First-principles data

Q: What does PBEsol0 give for Hf3O8Pb (space group Immm, no. 71)?
A: The volume of the unit cell (Z = 2) is 302.8 Å³.

Task: estimate the r2SCAN+rVV10 result for Cs2SnTe4Zr (space group P2/m, no. 10).
Answer: volume of the unit cell (Z = 1) 301.0 Å³

Task: estimate the r2SCAN meta-GGA result for AuCd4 (space group I4/mmm, no. 139).
Answer: volume of the unit cell 206.8 Å³ and number of formula units Z 2

Q: What does r2SCAN meta-GGA give for AuGe2Zr2 (space group P4/mbm, no. 127)?
A: The volume of the unit cell (Z = 2) is 184.1 Å³ and the volume per atom is 18.41 Å³.

Q: What does DFT (PBEsol) give for vacancy-ordered double perovskite Cl6Cs2Te?
A: The volume of the unit cell (36 atoms) is 1134 Å³.

Task: estimate the CHGNet 0.3.0 (machine-learned potential) result for L10 CoPt.
Answer: volume of the unit cell 26.78 Å³ and number of formula units Z 1

Q: What does HISS give for Ag2Ca3Ga (space group P4/mmm, no. 123)?
A: The volume of the unit cell is 156.4 Å³ and the number of atoms in the cell is 6.

Task: estimate the r2SCAN meta-GGA result for Sr2HfTiO6 (space group I4/m).
Answer: volume of the unit cell 255.5 Å³ and number of formula units Z 2

Q: What does r2SCAN+rVV10 give for C30H38S12 (space group P-1, no. 2)?
A: The volume of the unit cell (Z = 1) is 839.2 Å³.

Q: What does r2SCAN+rVV10 give for Se2W (space group P63mc, no. 186)?
A: The volume of the unit cell (12 atoms) is 248.3 Å³.

Q: What does r2SCAN+D3(BJ)-ATM give for SrAl2Ge2O8 (space group P-3)?
A: The volume of the unit cell is 188.6 Å³ and the number of formula units Z is 1.

Task: estimate the r2SCAN+rVV10 result for N2O5Zr4 (space group I4cm, no. 108).
Answer: volume of the unit cell 1045 Å³ and number of atoms in the cell 88

Task: estimate the PET-OMat-S (machine-learned potential) result for AlAs4Ga3 (space group Cm, no. 8).
Answer: volume of the unit cell 379.9 Å³ and number of formula units Z 2

Task: estimate the Stillinger-Weber (force field) result for CdSTe3Zn3 (space group Cm, no. 8).
Answer: volume of the unit cell 439.4 Å³ and number of formula units Z 2

Q: What does BEEF-vdW give for In2PdRh (space group Fm-3m, no. 225)?
A: The volume of the unit cell is 285.4 Å³ and the number of formula units Z is 4.

Task: estimate the DFT (PBEsol) result for TiV5W2 (space group I4/mmm).
Answer: volume of the unit cell 223.7 Å³ and number of formula units Z 2

Q: What does DFT (PBEsol) give for L12 Rh3V?
A: The volume of the unit cell (Z = 1) is 52.96 Å³.

Q: What does MS-B86bl give for AlGaN5Sc3 (space group I4mm, no. 107)?
A: The volume of the unit cell is 215.4 Å³, the number of formula units Z is 2 and the volume per atom is 10.77 Å³.

Task: estimate the DFT (PBEsol) result for Gd2O6W (space group I-42m, no. 121).
Answer: volume of the unit cell (Z = 2) 263.1 Å³

Task: estimate the DFT (PBEsol) result for H6IrKPb (space group F-43m, no. 216).
Answer: volume of the unit cell 443.7 Å³, number of atoms in the cell 36 and volume per atom 12.33 Å³

Q: What does r2SCAN-L give for Cu2Mo (space group Fd-3m, no. 227)?
A: The volume of the unit cell (Z = 8) is 308.4 Å³.

Q: What does DFT (PBE) give for Ag6I2STe (space group C2, no. 5)?
A: The volume of the unit cell (20 atoms) is 537.6 Å³ and the volume per atom is 26.88 Å³.

Q: What does r2SCAN meta-GGA give for Co3CuPt2Ti2 (space group Pm, no. 6)?
A: The volume of the unit cell is 105.4 Å³ and the number of formula units Z is 1.

Task: estimate the r2SCAN meta-GGA result for Cs2IrO6Rb (space group Fm-3m, no. 225).
Answer: volume of the unit cell (40 atoms) 776.2 Å³